DFT results

r2SCAN meta-GGA run on lutetium indium vanadium oxide (LuInV2O8) (space group I-4) (remark: doubtful) finished: mean electron effective mass = 1.52 m_e
r2SCAN meta-GGA run on intermetallic La8Cu2Al (space group C2/m) finished: colour CIELAB (L*) = 85, colour CIELAB (a*) = -2, colour CIELAB (b*) = 2, colour CIELAB (C*) = 3
r2SCAN meta-GGA run on hexagonal boron nitride, complex formed by C at the B position and antisite N on the B sublattice (C_B–N_B) (remark: some electrons of C_B–N_B(-2) may be the host's own; the host may rearrange around N_B(-1)) finished: binding energy (positive if they attract) (C_B(-1) + N_B(-1) → C_B–N_B(-2)) = 1.67 eV
r2SCAN meta-GGA run on Y4HfIr5 (space group P4/mmm) finished: states at Fermi level with spin-orbit coupling = 0.38 per eV per atom, cohesive energy with spin-orbit coupling = 6.31 eV/atom
r2SCAN+rVV10 run on Mn3Pd2Te8 (space group C2/m) finished: theoretical band gap with spin-orbit coupling = 0.00 eV
HSE06 hybrid DFT run on Cd3 S2 Te2 Zn1 (space group R3m), -1% biaxial strain in the (0001) plane finished: lattice constant a = 4.281 Å, lattice constant c = 42.77 Å, density = 5.299 g/cm³, mean distance to the nearest neighbour = 2.541 Å, shortest distance from Cd to its first shell of neighbours = 2.529 Å, longest distance from Cd to its first shell of neighbours = 2.831 Å
r2SCAN meta-GGA run on Eu1 Np1 O8 P2 (space group P-1) finished: sizes of spin moments (with spin-orbit coupling, Eu) = 6.31 μB, sizes of spin moments (with spin-orbit coupling, Np) = 3.02 μB, net spin moment (with spin-orbit coupling) = 9.84 μB per formula unit
DFT (PBEsol) run on strontium calcium cadmium oxide (Sr4CaCdO6) (space group C2/m) finished: volume = 15.5 Å³/atom
r2SCAN meta-GGA run on rhenium aluminum silicide (ReAlSi) (space group P4/nmm) finished: energy above hull = 0.0 meV/atom, cohesive energy = 5.79 eV/atom, density = 9.89 g/cm³, formation energy with spin-orbit coupling = -0.489 eV/atom
B3LYP run on titanium tin oxide (Ti2SnO6) (space group P-31m) (remark: without LO-TO splitting) finished: highest zone-center phonon frequency = 733 cm-1
r2SCAN meta-GGA run on Be2 S1 Se3 Zn2 (space group C2) finished: bulk modulus = 76 GPa
BEEF-vdW run on intermetallic CdZr2Al (space group P4/mmm) finished: density of states within about 0.2 eV of the Fermi level = 0.723 states/eV per atom, mean Fermi velocity = 3.624 10⁵ m/s, shear modulus (Hill average) = 45.38 GPa, Young's modulus (Hill average) = 116.8 GPa, elastic constant C11 = 139.6 GPa, elastic constant C12 = 76.06 GPa
HSE06 hybrid DFT run on CsLi2AcSb2 (space group P-3m1) finished: theoretical band gap = 1.24 eV
r2SCAN+rVV10 run on P213 CoSi(111) on R-3m LiRhO2(0001) (remark: this method failed a lab check: work of separation) finished: work of separation = 1.22 J/m²
HSE06 hybrid DFT run on LiNbO3-type zinc metatitanate (space group R3c), Mn at the Ti position (Mn_Ti), 1 in 8 finished: substitution energy = 5.00 eV
r2SCAN meta-GGA run on intermetallic Y2Mg6Zr (space group P6/mmm) finished: permittivity at 633 nm (ε1) = -8.5, permittivity at 633 nm (ε2) = 16